First-principles data

Formula; Symmetry; System; Theory; Phonon frequency below which 50% of the heat is carried [cm^-1]; Phonon frequency below which 90% of the heat is carried [cm^-1]
Na5GeP3; P21/c; at 300 K; r2SCAN; 41; 176